The point defect Nb(Hf) in HfCu₂Te₃ [C2/m, monoclinic] (at the defect's most favorable μ limit) was studied in r2SCAN with HSE06 band edges, where its formation energy at the VBM for charge state +1 equals 0.70 eV, its formation energy at the VBM for charge state 0 equals 0.86 eV, its formation energy at the VBM for charge state -1 equals 1.61 eV and its formation energy at the VBM for charge state -2 equals 2.69 eV. CoUGe [Pnma, orthorhombic] was studied in DFT-r2SCAN, where its 6d-projected electron count per U site in the occupied bands equals 2.9, its band center ε_6d − EF of occupied U states equals -2.99 eV, its 5f-projected electron count per U site in the occupied bands equals 2.9, its band center ε_5f − EF of occupied U states equals -0.88 eV, its 3d-projected electron count per Co site in the occupied bands equals 7.7 and its band center ε_3d − EF of occupied Co states equals -2.13 eV.